DFT results

formula, space group, method, result
orthorhombic La₂Se₃, #62, r2SCAN+rVV10, electron density of states mass 0.56 m_e; effective density of conduction states at 300 K 1.1e+19 per cm³; distance to the next conduction band 0.57 eV; hole mass 0.80 m_e; hole density of states mass 0.90 m_e; effective density of valence states at 300 K 2.1e+19 per cm³
monoclinic HO₅SSm, #14, r2SCAN meta-GGA, electron density of states mass 2.4 m_e; effective density of conduction states at 300 K 9.1e+19 per cm³; distance to the next conduction band 0.00 eV; hole mass 3.5 m_e; hole density of states mass 6.6 m_e; effective density of valence states at 300 K 4.2e+20 per cm³
rhombohedral Cs₃F₈KRb₄, #166, r2SCAN meta-GGA, electron density of states mass 0.46 m_e; effective density of conduction states at 300 K 7.9e+18 per cm³; distance to the next conduction band 0.40 eV; hole mass 3.5 m_e; hole density of states mass 11 m_e; effective density of valence states at 300 K 9e+20 per cm³
USeCl, P-1, r2SCAN+rVV10, electron density of states mass 1.4 m_e; effective density of conduction states at 300 K 4e+19 per cm³; distance to the next conduction band of its spin 0.02 eV; distance to the conduction bottom of the other spin 0.49 eV; hole mass 5.6 m_e; hole density of states mass 4.7 m_e
trigonal CoF₆KSb, #143, r2SCAN+U, electron density of states mass 8.7 m_e; effective density of conduction states at 300 K 6.4e+20 per cm³; distance to the next conduction band of its spin 0.76 eV; distance to the conduction bottom of the other spin 0.91 eV; hole mass 4.8 m_e; hole density of states mass 6.6 m_e
trigonal F₆Ga₃NaO₂, #164, r2SCAN meta-GGA, electron density of states mass 0.52 m_e; effective density of conduction states at 300 K 9.4e+18 per cm³; distance to the next conduction band 3.76 eV; hole mass 14 m_e; hole density of states mass 18 m_e; effective density of valence states at 300 K 1.9e+21 per cm³
orthorhombic Cd₂F₈HgSr, #47, r2SCAN meta-GGA, electron density of states mass 0.51 m_e; effective density of conduction states at 300 K 9e+18 per cm³; distance to the next conduction band 3.03 eV; hole mass 4.5 m_e; hole density of states mass 7.7 m_e; effective density of valence states at 300 K 5.3e+20 per cm³
triclinic F₆PuV, #2, r2SCAN+U, electron density of states mass 12 m_e; effective density of conduction states at 300 K 1e+21 per cm³; distance to the next conduction band of its spin 0.50 eV; distance to the conduction bottom of the other spin 1.31 eV; hole density of states mass 16 m_e; effective density of valence states at 300 K 1.6e+21 per cm³